Calculations on Cs2CdZrO4 (I-4) with DFT (PBEsol) yield a lowest optical phonon at the zone centre (negative if imaginary) of 53.46 cm⁻¹, a mean electronic relative permittivity of 3.572, a long-wavelength refractive index (mean over directions) of 1.890 and a birefringence (extraordinary less ordinary index) of -0.051. With DFT (PBEsol), we obtain for CsLi2RbS2 (P4mm, tetragonal) a lowest optical phonon at the zone centre (negative if imaginary) of 66.34 cm⁻¹. Calculations on gallium arsenide (GaAs) (P4_2/mnm, tetragonal) (+3.6% equibiaxial strain in (001)) with Tersoff (force field) yield a lowest optical phonon at the zone centre (negative if imaginary) of 35.54 cm⁻¹. With DFT (r2SCAN), we obtain for AgAuO4Sr2 (C2/m, monoclinic) (+1% equibiaxial strain in (100)) a lowest optical phonon at the zone centre (negative if imaginary) of 59.39 cm⁻¹. With hybrid DFT (HSE06), we obtain for Be5Se2Te3 (I-4m2, tetragonal) a lowest optical phonon at the zone centre (negative if imaginary) of 71.99 cm⁻¹. With DFT (PBEsol), we obtain for GaN2SiTa4 (P-6m2, hexagonal) a lowest optical phonon at the zone centre (negative if imaginary) of 61.49 cm⁻¹, a resistivity from phonons at 300 K (in the basal plane) of 40.66 μΩ cm, a resistivity from phonons at 300 K (along c) of 146.1 μΩ cm, an electron-phonon coupling constant λ of 0.681 and an electrons' mean free path at 300 K of 3.298 nm. Calculations on CdHgSeTe3Zn2 (Cm, monoclinic) (+1% equibiaxial strain in (001)) with DFT (PBEsol) yield a lowest optical phonon at the zone centre (negative if imaginary) of 25.71 cm⁻¹. With HSE06+D3(BJ), we obtain for AlGaTe3 (P2_1/m, monoclinic) a lowest optical phonon at the zone centre (negative if imaginary) of 22.17 cm⁻¹.